## intermetallic BaPt2Ga2 in I4/mmm
vdW-DF2 results
unit cell volume: 244.6 Å³
number of formula units Z: 2

## Ag2InAsS4 in Fmm2
PET-MAD-S 1.6 (machine-learned potential) results
cell volume V: 754.7 Å³
number of formula units Z: 4

## Cs2ZrBr3I3 in R3m
DFT-r2SCAN results
unit-cell volume (hexagonal axes): 1134 Å³
number of atoms in the cell: 27

## intermetallic VFeBeAl in F-43m
DFT-r2SCAN results
unit cell volume: 177.3 Å³
number of formula units Z: 4

## sodium nitrate in R3m
DFT-r2SCAN results
unit cell volume (hexagonal axes, Z = 3): 176.4 Å³

## BaCaCoN2 in C2/m
DFT-r2SCAN results
volume of the unit cell (20 atoms): 381.6 Å³

## Ga2Al4N3As3 in Pmm2
PET-OMAD-S (machine-learned potential) results
volume of the unit cell (12 atoms): 188.5 Å³
volume per atom: 15.71 Å³

## intermetallic AgCuIn in P3m1
DFT-PBE results
conventional cell volume (3 atoms): 53.09 Å³
volume per atom: 17.70 Å³

## face-centered tetragonal indium
SevenNet-l3i5 (machine-learned potential) results
unit cell volume (2 atoms): 55.38 Å³

## Ta3VC4 (tantalum vanadium carbide) in Pm-3m
DFT-r2SCAN results
conventional cell volume: 86.08 Å³
number of atoms in the cell: 8
volume per atom: 10.76 Å³

## chromium arsenide in Pnma
RPBE results
unit cell volume (8 atoms): 131.2 Å³
volume per atom: 16.40 Å³

## YCo in Pnma
DFT-r2SCAN results
conventional cell volume (8 atoms): 168.0 Å³